{"formula": "half-Heusler TiPtGe", "sg": "F-43m", "xc": "DFT-PBEsol", "cell volume V (Z = 4) [Å³]": 206.9, "volume per atom [Å³]": 17.24}
{"formula": "CaHfNi4Si4", "sg": "C2/m", "xc": "DFT-PBEsol", "unit cell volume [Å³]": 279.2, "number of formula units Z": 2, "volume per atom [Å³]": 13.96}
{"formula": "Co2PtNi4", "sg": "Imm2", "xc": "DFT-PBEsol", "volume of the conventional unit cell [Å³]": 156.6, "number of formula units Z": 2, "volume per atom [Å³]": 11.18}
{"formula": "SrHfSnS5", "sg": "C2/m", "xc": "DFT-r2SCAN", "volume of the unit cell (160 atoms) [Å³]": 3731}
{"formula": "Ir4NbV3", "sg": "I4/mmm", "xc": "DFT-HSE06", "unit cell volume (16 atoms) [Å³]": 224.7, "volume per atom [Å³]": 14.04}
{"formula": "MgZn2SSe2", "sg": "P3m1", "xc": "PET-OMat-S (machine-learned potential)", "conventional cell volume (Z = 1) [Å³]": 114.4}
{"formula": "Sr23PbHf4O32", "sg": "Cmmm", "xc": "r2SCAN0", "conventional cell volume (120 atoms) [Å³]": 2059}
{"formula": "Ba3HfSn2O9", "sg": "P4/mmm", "xc": "PET-MAD-S 1.6 (machine-learned potential)", "unit-cell volume [Å³]": 214.0, "number of formula units Z": 1}
{"formula": "RhAsSe", "sg": "P2_13", "xc": "DFT-r2SCAN", "cell volume [Å³]": 212.6, "number of formula units Z": 4, "volume per atom [Å³]": 17.72}
{"formula": "cerium tetraboride (CeB4)", "sg": "P4/mbm", "xc": "vdW-DF2", "cell volume V (Z = 4) [Å³]": 220.0}
{"formula": "Zr2FeNiSb2", "sg": "R3m", "xc": "DFT-r2SCAN", "unit cell volume (hexagonal axes) [Å³]": 339.3, "number of atoms in the cell": 18}
{"formula": "Lu2In3N5", "sg": "Immm", "xc": "DFT-PBE", "unit cell volume [Å³]": 264.5, "number of formula units Z": 2}